Simulation summary

Within MGGAC, trigonal Ba3FeBi2O9 (No. 164) (+6.75% shear, axes [11-20] and [1-100]) is found to have a mean density of states in a window of roughly ±0.4 eV centred on EF of 0.072 states/eV per atom, a spin polarization ratio near the Fermi energy of -38.93 % and a maximum site-projected spin moment of 4.044 μ_B.
monoclinic Ag2BrI3 (No. 6) was studied in v2-sregTM, where its mean density of states in a window of roughly ±0.4 eV centred on EF equals 0.565 states/eV per atom.
Within HSE06, triclinic Pd2CoNiSb8 (No. 2) (+0.75% biaxial strain parallel to (001)) is found to have a mean density of states in a window of roughly ±0.4 eV centred on EF of 0.338 states/eV per atom, an elastic strain energy of 1.553 meV/atom and a half-trace of the in-plane stress tensor (compression negative) of 1.464 GPa.
Gd substituting for Y (14-fold site) in La2Y2O (P4/mmm) (1 in 12) was studied in PBEsol, where its mean density of states in a window of roughly ±0.4 eV centred on EF equals 1.002 states/eV per atom, its spin polarization ratio near the Fermi energy equals -2.21 %, its net spin magnetization integrated over the cell equals 7.141 μ_B and its maximum site-projected spin moment equals 6.934 μ_B.
Within TM, monoclinic FeTi2Si2 (No. 12) (remark: doubtful: the average over energy may be far from the value at the Fermi level itself, and can even change the other way) is found to have a mean density of states in a window of roughly ±0.4 eV centred on EF of 0.642 states/eV per atom.
Within v2-sregTM, tetragonal W3MoCu2Co10 (No. 123) is found to have a mean density of states in a window of roughly ±0.4 eV centred on EF of 0.792 states/eV per atom, a spin polarization ratio near the Fermi energy of -12.95 % and a maximum site-projected spin moment of 1.378 μ_B.
orthorhombic LaCoPt2Al2 (No. 66) was studied in PBEsol (remark: doubtful), where its mean density of states in a window of roughly ±0.4 eV centred on EF equals 0.506 states/eV per atom.
Within PBEsol, In substituting for Al (site 1 of 2) in Hf12TiAl3 (P4/mmm) (1 in 6) is found to have a mean density of states in a window of roughly ±0.4 eV centred on EF of 0.987 states/eV per atom.